According to phonons alone in PBEsol, at 300 K, Rh4Pd6CdSi5 (Pm) has a mean free path of electrons at 300 K of 9.6 nm.